Simulation summary

At the HSE level, Te on the Sb site (Te_Sb) in ZnAlSbTe in #160 shows a (+/-) CTL above the VBM of 1.90 eV and a (+/-) CTL below the CBM of 0.15 eV.